First-principles data

2H-silver gallate (P6<sub>3</sub>/mmc) | DFT (r2SCAN) | unit-cell volume: 96.08 Å³ | number of atoms in the cell: 8
S<sub>2</sub>SnZn (P-6m2) | rev-vdW-DF2 | unit cell volume (Z = 2): 220.5 Å³ | volume per atom: 27.57 Å³
yttrium orthotantalate (P2<sub>1</sub>) | MACE-MPA-0 (machine-learned potential) | unit-cell volume: 147.6 Å³ | number of atoms in the cell: 12
InPdSb (P3m1) | OFR2 | volume of the unit cell (Z = 1): 65.60 Å³
MgV<sub>4</sub>O<sub>10</sub>·4H<sub>2</sub>O (P-1) | r2SCAN+U | conventional cell volume: 293.2 Å³ | number of formula units Z: 1
In2Al3As4Sb (Imm2) | PET-OMat-S (machine-learned potential) | conventional cell volume: 540.9 Å³ | number of atoms in the cell: 20
Be<sub>3</sub>HgS<sub>4</sub> (P-43m) | hybrid DFT (HSE06) | unit cell volume: 135.1 Å³ | number of formula units Z: 1
Ta3NbN4 (C2/c) | DFT-PBEsol | volume of the conventional unit cell: 334.6 Å³ | number of formula units Z: 4
HfAu (Pm-3m) | DFT-PBEsol | cell volume V (Z = 1): 38.06 Å³
Ag<sub>3</sub>Pt<sub>5</sub> (Amm2) | MACE-MPA-0 (machine-learned potential) | unit cell volume (Z = 2): 261.0 Å³
NbOS (P4/nmm) | r2SCAN+rVV10 | volume of the unit cell: 77.58 Å³ | number of atoms in the cell: 6
CrHfCN (Fdd2) | DFT (r2SCAN) | cell volume (32 atoms): 346.2 Å³
BeCdHgS3 (P3m1) | DFT-PBEsol | conventional cell volume (Z = 1): 127.6 Å³ | volume per atom: 21.26 Å³
corundum-type In2O3 (R-3c) | DFT-PBE | volume of the unit cell (hexagonal axes, Z = 6): 397.3 Å³
In2PAs (C2/m) | PET-OMAD-S (machine-learned potential) | cell volume V: 431.9 Å³ | number of formula units Z: 4 | volume per atom: 26.99 Å³
Ge<sub>2</sub>SeTe (R-3m) | PET-OMat-S (machine-learned potential) | conventional cell volume (hexagonal axes): 298.5 Å³ | number of formula units Z: 3 | volume per atom: 24.88 Å³
NiFe8Pt3 (P2/m) | hybrid DFT (HSE06) | unit cell volume (12 atoms): 162.2 Å³
IrRuW<sub>2</sub> (C2/m) | PET-OMAD-S (machine-learned potential) | unit-cell volume: 233.8 Å³ | number of atoms in the cell: 16 | volume per atom: 14.61 Å³
AgAl<sub>3</sub>Ba<sub>2</sub> (R-3m) | N12 | volume of the conventional unit cell (hexagonal axes, Z = 3): 447.6 Å³ | volume per atom: 24.87 Å³
Al<sub>2</sub>GaPd<sub>2</sub>Pt (Cmmm) | PET-OMat-S (machine-learned potential) | cell volume V (Z = 2): 177.7 Å³
BBr<sub>2</sub>KMgO<sub>3</sub>Zn (R3) | SevenNet-0 (machine-learned potential) | unit-cell volume (hexagonal axes, 27 atoms): 637.9 Å³ | volume per atom: 23.63 Å³
Ag<sub>2</sub>Ge<sub>2</sub>Sm (I4/mmm) | DFT (r2SCAN) | cell volume V (Z = 2): 199.7 Å³ | volume per atom: 19.97 Å³
VCr5Pd2 (P-4m2) | DFT-PBEsol | unit-cell volume (Z = 1): 98.75 Å³
B<sub>3</sub>NO<sub>3</sub> (Cm) | DFT (r2SCAN) | volume of the unit cell (28 atoms): 296.5 Å³